With GGA-PBEsol, we obtain for HgBe3S3Se [Pmm2] a cell volume of 138.1 Å³ and a number of formula units Z of 1.
With GGA-PBEsol, we obtain for V2CrCo [P4/mmm] a cell volume (Z = 1) of 46.78 Å³.
With r²SCAN, we obtain for CdZn3S3Se [R3m] a cell volume (hexagonal axes) of 520.8 Å³ and a number of formula units Z of 3.
Calculations on SnSiO4 [Cmmm] with PBEsol+U yield a cell volume of 119.1 Å³ and a number of formula units Z of 2.
Calculations on Pb4Sn4Se2Te5S [C2/m] with HSE yield a cell volume of 994.1 Å³ and a number of formula units Z of 2.
Calculations on Zn2Al5 [C2/m] with SevenNet-0 (machine-learned potential) yield a cell volume (Z = 2) of 226.9 Å³ and a volume per atom of 16.21 Å³.
Calculations on B2 NiMn with vdW-DF-cx yield a cell volume of 23.95 Å³, a number of atoms in the cell of 2 and a volume per atom of 11.98 Å³.
Calculations on SrVN2 [P21/c] with PET-OMat-S (machine-learned potential) yield a cell volume of 244.8 Å³ and a number of atoms in the cell of 16.
Calculations on Bi2O2S [Pnnm] with r²SCAN yield a cell volume (10 atoms) of 180.9 Å³.
Calculations on HfTi2Ga4 [Immm] with GGA-PBEsol yield a cell volume of 225.5 Å³, a number of formula units Z of 2 and a volume per atom of 16.11 Å³.
With r2SCAN+U, we obtain for TiVF7 [Imma] a cell volume (36 atoms) of 527.8 Å³.
Calculations on W2Al3 [P4/m] with r²SCAN yield a cell volume (Z = 2) of 150.9 Å³.
Calculations on IrCuZnAl [I-4m2] with HSE yield a cell volume (8 atoms) of 106.7 Å³.
With r2SCAN+U+rVV10, we obtain for Fe7Ti5O18 [P1] a cell volume (Z = 1) of 313.8 Å³.
With GGA-PBEsol, we obtain for SiC [P63mc] a cell volume of 330.6 Å³, a number of atoms in the cell of 32 and a volume per atom of 10.33 Å³.
Calculations on tetragonal SrZrO3 [I4/mcm] with MACE-MPA-0 (machine-learned potential) yield a cell volume of 288.4 Å³, a number of formula units Z of 4 and a volume per atom of 14.42 Å³.
With HSE, we obtain for KAgF2 [I41/amd] a cell volume of 280.2 Å³, a number of formula units Z of 4 and a volume per atom of 17.51 Å³.
Calculations on Si3Ge [P-4m2] with GGA-PBEsol yield a cell volume of 83.06 Å³, a number of formula units Z of 1 and a volume per atom of 20.77 Å³.
Calculations on LaLuY2O6 [Pm] with GAM yield a cell volume of 146.8 Å³ and a number of atoms in the cell of 10.
Calculations on BaCu3Si [P4/nmm] with HSE yield a cell volume (10 atoms) of 195.6 Å³ and a volume per atom of 19.56 Å³.
Calculations on AuInGeS4 [I-4] with GGA-PBEsol yield a cell volume of 326.3 Å³ and a number of atoms in the cell of 14.
With r²SCAN, we obtain for BaHfN2 [R-3m] a cell volume (hexagonal axes, Z = 3) of 187.0 Å³ and a volume per atom of 15.58 Å³.
Calculations on CaAlPO [P4/nmm] with r²SCAN yield a cell volume of 166.5 Å³, a number of formula units Z of 2 and a volume per atom of 20.81 Å³.
Calculations on TbWN3 [Iba2] with r²SCAN yield a cell volume (Z = 32) of 2162 Å³.
Calculations on MgScTi2N [P4/mmm] with PET-MAD-S 1.6 (machine-learned potential) yield a cell volume of 78.84 Å³, a number of atoms in the cell of 5 and a volume per atom of 15.77 Å³.
With SG4, we obtain for HfAuCu4 [F-43m] a cell volume (Z = 4) of 322.5 Å³.
Calculations on MnCdAsI [P3m1] with MACE-MPA-0 (machine-learned potential) yield a cell volume of 105.1 Å³ and a number of formula units Z of 1.
Calculations on CaMg2CdTe3Se [Fmm2] with GGA-PBEsol yield a cell volume of 847.4 Å³ and a number of atoms in the cell of 32.
Calculations on Pd6ZnAs [P4/mmm] with r²SCAN yield a cell volume (8 atoms) of 118.2 Å³ and a volume per atom of 14.78 Å³.
With r2SCAN+U+rVV10, we obtain for Cu(BF4)F [Pnma] a cell volume (28 atoms) of 317.5 Å³.
With r²SCAN, we obtain for ZrSi5C6 [P-4m2] a cell volume of 135.1 Å³, a number of formula units Z of 1 and a volume per atom of 11.26 Å³.
Calculations on Mg5CdAs4 [P3m1] with r2SCAN+rVV10 yield a cell volume of 212.4 Å³ and a number of formula units Z of 1.